DFT results

With r2SCAN meta-GGA, we obtain for Mg6Rh2Pd (P-3m1) a resistivity from phonons at 300 K (in the basal plane) of 6.130 μΩ cm, a resistivity from phonons at 300 K (along c) of 8.950 μΩ cm, an electron-phonon coupling constant λ of 0.143 and an electrons' mean free path at 300 K of 27.17 nm.